We ran r2SCAN + SOC on Cu2ZnSnSe2S2 in Fmm2 (remark: The undoped crystal's own electrons and holes change the coefficient by 10 μV/K or more up to 10¹⁸ per cm³ at 300 K, up to 10¹⁹ at 600 K and up to 10²⁰ at 900 K, and the second set's often at heavier doping and lower temperature too. Those values, of which some even have their sign reversed, hang on the gap, and on giving electrons and holes the same relaxation time. r2SCAN usually makes a gap too narrow. HSE06 gives these bands a gap of 0.82 eV) and found that its 300 K intrinsic carrier concentration is 2.2e+17 per cm³, its 600 K intrinsic carrier concentration is 3.2e+18 per cm³ and its 900 K intrinsic carrier concentration is 1.4e+19 per cm³.
We ran HSE06 + SOC on monoclinic cobalt diarsenide and found that its 300 K intrinsic carrier concentration is 7.6e+16 per cm³, its 600 K intrinsic carrier concentration is 4.6e+18 per cm³ and its 900 K intrinsic carrier concentration is 2.6e+19 per cm³.
We ran r2SCAN + SOC on ordered Sr$_{0.2}$Ca$_{0.8}$Te in I4/mmm, No. 139 and found that its 900 K intrinsic carrier concentration is 2.1e+15 per cm³.
We ran HSE06 + SOC on AgPtAsS$_{2}$ in Cmc2$_{1}$, No. 36 and found that its 600 K intrinsic carrier concentration is 5.2e+16 per cm³ and its 900 K intrinsic carrier concentration is 1.2e+18 per cm³.
When W2CuYBa4O12 in P4/mmm is calculated with r2SCAN + SOC (remark: The undoped crystal's own electrons and holes change the coefficient by 10 μV/K or more up to 10²⁰ per cm³ at 300 K, up to 10²¹ at 600 K and up to 10²¹ at 900 K, and the second set's often at heavier doping and lower temperature too. Those values, of which some even have their sign reversed, hang on the gap, and on giving electrons and holes the same relaxation time. r2SCAN usually makes a gap too narrow. HSE06 gives these bands a gap of 1.37 eV), the 300 K intrinsic carrier concentration is 1.1e+19 per cm³, the 600 K intrinsic carrier concentration is 7.6e+19 per cm³ and the 900 K intrinsic carrier concentration is 1.8e+20 per cm³.
When Sr$_{3}$PN in Pm$\bar{3}$m, No. 221 is calculated with r2SCAN + SOC (remark: The undoped crystal's own electrons and holes change the coefficient by 10 μV/K or more up to 10¹⁸ per cm³ at 900 K, and the second set's often at heavier doping and lower temperature too. Those values hang on the gap, and on giving electrons and holes the same relaxation time. r2SCAN usually makes a gap too narrow. HSE06 gives these bands a gap of 1.29 eV), the 600 K intrinsic carrier concentration is 2.5e+16 per cm³ and the 900 K intrinsic carrier concentration is 6.5e+17 per cm³.
When tetragonal thallium indium diselenide in I4/mcm, No. 140 is calculated with HSE06 + SOC, the 600 K intrinsic carrier concentration is 4.7e+15 per cm³ and the 900 K intrinsic carrier concentration is 1.6e+17 per cm³.
We ran r2SCAN + SOC on NbS3-I in P-1 (remark: The undoped crystal's own electrons and holes change the coefficient by 10 μV/K or more up to 10¹⁹ per cm³ at 600 K and up to 10²⁰ at 900 K, and the second set's often at heavier doping and lower temperature too. Those values, of which some even have their sign reversed, hang on the gap, and on giving electrons and holes the same relaxation time. r2SCAN usually makes a gap too narrow. HSE06 gives these bands a gap of 1.09 eV) and found that its 300 K intrinsic carrier concentration is 1.1e+16 per cm³, its 600 K intrinsic carrier concentration is 3e+18 per cm³ and its 900 K intrinsic carrier concentration is 2.5e+19 per cm³.
We ran HSE06 + SOC on Ba2CaGa2P4 in C2/m and found that its 600 K intrinsic carrier concentration is 2.5e+16 per cm³ and its 900 K intrinsic carrier concentration is 7.8e+17 per cm³.
We ran r2SCAN + SOC on KPrPdO$_{3}$ in C2/m, No. 12 (remark: The undoped crystal's own electrons and holes change the coefficient by 10 μV/K or more up to 10¹⁸ per cm³ at 600 K and up to 10²⁰ at 900 K, and the second set's often at heavier doping and lower temperature too. Those values, of which some even have their sign reversed, hang on the gap, and on giving electrons and holes the same relaxation time. r2SCAN usually makes a gap too narrow. In the DFT code and without spin-orbit coupling, HSE06 gives these bands a gap of 2.33 eV) and found that its 600 K intrinsic carrier concentration is 2.2e+17 per cm³ and its 900 K intrinsic carrier concentration is 5e+18 per cm³.
We ran r2SCAN + SOC on CdSiAsP in Cc, No. 9 and found that its 900 K intrinsic carrier concentration is 5.9e+15 per cm³.
When BaSb$_{3}$ in C2/m, No. 12 is calculated with HSE06 + SOC, the 300 K intrinsic carrier concentration is 2.1e+20 per cm³, the 600 K intrinsic carrier concentration is 2.3e+20 per cm³ and the 900 K intrinsic carrier concentration is 2.6e+20 per cm³.
We ran r2SCAN + SOC on Y$_{3}$ScS$_{6}$ in P2$_{1}$/m, No. 11 and found that its 600 K intrinsic carrier concentration is 2.3e+14 per cm³ and its 900 K intrinsic carrier concentration is 3.1e+16 per cm³.
We ran HSE06 + SOC on Ag$_{2}$HgSiTe$_{3}$Se in Cm, No. 8 and found that its 600 K intrinsic carrier concentration is 4.6e+15 per cm³ and its 900 K intrinsic carrier concentration is 1.7e+17 per cm³.
We ran HSE06 + SOC on rhombohedral bismuth triiodide and found that its 900 K intrinsic carrier concentration is 5e+15 per cm³.
We ran HSE06 + SOC on AsTeSe3 in P21/m and found that its 300 K intrinsic carrier concentration is 1.3e+21 per cm³, its 600 K intrinsic carrier concentration is 1.3e+21 per cm³ and its 900 K intrinsic carrier concentration is 1.4e+21 per cm³.